Computed values

| compound | space group | system | functional | DOS within ~0.4 eV of E_F [states/eV per atom] |
|---|---|---|---|---|
| Sc₃Zn₂Ga | P4/mmm | neutral Sc antisite on the Zn site, supercell size: 24 atoms | DFT-r2SCAN | 0.877 |